Computed values

| compound | symmetry | theory | result |
|---|---|---|---|
| triclinic Cu3Lu5O12 | P1 | r2SCAN+U | unit cell volume (Z = 3) 744.0 Å³; volume per atom 12.40 Å³ |
| hexagonal SnRh3 | P63/mmc | MACE-MPA-0 (machine-learned potential) | unit cell volume 123.5 Å³; number of formula units Z 2 |
| monoclinic IrCuI6 | C2/m | rev-vdW-DF2 | unit cell volume 512.3 Å³; number of atoms in the cell 16 |
| hexagonal GaNi2 | P63/mmc | r²SCAN | unit cell volume (6 atoms) 68.64 Å³ |
| Pb2TiO4 | I4/mmm | PET-OMat-S (machine-learned potential) | unit cell volume (14 atoms) 201.6 Å³ |
| orthorhombic ZnAg2MgBa | Imm2 | HISS | unit cell volume (10 atoms) 255.3 Å³ |
| CuSi2O5 | Imm2 | r2SCAN+D4 | unit cell volume (32 atoms) 458.6 Å³; volume per atom 14.33 Å³ |
| cubic AlCa3 | Fm-3m | r²SCAN | unit cell volume (16 atoms) 500.4 Å³ |
| U2Ta | I4/mmm | HSE | unit cell volume 116.9 Å³; number of formula units Z 2; volume per atom 19.48 Å³ |
| hexagonal GaCdY3S7 | P63 | GGA-PBEsol | unit cell volume (24 atoms) 491.1 Å³; volume per atom 20.46 Å³ |
| tetragonal Mo7Nb | P4/mmm | GGA-PBEsol | unit cell volume 124.5 Å³; number of atoms in the cell 8 |
| chalcopyrite ZnSiAs2 | I-42d | mBEEF | unit cell volume (16 atoms) 344.5 Å³ |